DFT results

crystal & space group & case & functional & remark & theoretical E_g [eV] \\
\hline
C13H15BrO3 & No. 4 & - & hybrid DFT (HSE06) & - & 4.3 \\
Li5AlSi2O8 & No. 4 & - & GW (G0W0@r2SCAN) & - & 8.3 \\
In4AlN2Sb3 & No. 160 & - & r2SCAN+SOC & - & 0.0 \\
RbPuTeCl2 & No. 63 & - & r2SCAN+rVV10 & - & 0.0 \\
Zn2V2O7 & No. 2 & - & hybrid DFT (HSE06) & - & 4.3 \\
CsPmCr2O8 & No. 164 & - & hybrid DFT (HSE06) & 4f levels left out & 4.1 \\
Th2PaN3 & C2/m & - & DFT (r2SCAN) & - & 0.0 \\
BaCoO2Cl & No. 63 & - & hybrid DFT (HSE06) & - & 3.7 \\
KMgSbTe3 & No. 11 & - & hybrid DFT (HSE06) & - & 1.5 \\
Lu2Ge2O7 & No. 12 & - & hybrid DFT (HSE06) & - & 5.7 \\
ordered PtSe0.25S0.75 & No. 115 & - & hybrid DFT (HSE06) & - & 1.6 \\
Mn2FeO4 & No. 12 & - & hybrid DFT (HSE06) & - & 0.0 \\
NaNbTe2 & P63/mmc & start: r²SCAN & GW (G0W0@r2SCAN) & - & 0.8 \\
Zn2SiSe4 & No. 122 & - & hybrid DFT (HSE06) & - & 2.4 \\
Cs4AuCl3 & No. 221 & - & hybrid DFT (HSE06) & - & 3.6 \\
LaCoGe & No. 129 & -2.25% (001) biaxial strain & mBEEF & - & 0.0 \\
ordered Sb3Te0.5Se1.5 & No. 6 & +3.6% (100) biaxial strain & DFT-PBEsol & - & 0.0 \\
Sr2GeO4 & No. 139 & +1% (001) biaxial strain & hybrid DFT (HSE06) & - & 4.5 \\
PtSbSe & No. 198 & - & hybrid DFT (HSE06) & - & 0.0 \\
TlSrPS4 & No. 62 & - & hybrid DFT (HSE06) & - & 2.9 \\
Li2Cr3(P2O7)2 & No. 2 & - & r2SCAN+U & - & 2.8 \\
RbScGeCl6 & No. 149 & -1.5% (10-10) biaxial strain & hybrid DFT (HSE06) & - & 4.4 \\
C30H34O8 & No. 5 & - & hybrid DFT (HSE06) & - & 5.4 \\
MgAl2Te4 & Aem2 & - & r2SCAN+rVV10 & - & 2.0 \\